First-principles data

- C10H16Cu3N10Zn (No. 2): r2SCAN+rVV10 energy above the convex hull 186 meV per atom, atomization energy per atom 4.45 eV atom⁻¹, mass per unit volume 2.15 g cm⁻³
- WTe2 (tungsten ditelluride) (No. 187): r2SCAN+rVV10 calculated a_V (lowest direct gap) -0.39 eV, modulus of hydrostatic compression 30.3 GPa
- CsPaOSe2 (No. 11): r2SCAN+rVV10 electric field gradient (EFG) V_zz at oxygen nuclei -2.29 ×10²¹ V/m², oxygen electric field gradient (EFG) asymmetry parameter 0.12, magnitude of e²qQ/h at the O site 1.42 MHz, frequency of the uppermost O NQR line 0.424 MHz
- beta-silicon nitride, P_Si–O_i: HSE06 (remark: the host may rearrange around P_Si–O_i(-3)) μ_spin(q = -3) 0 μ_B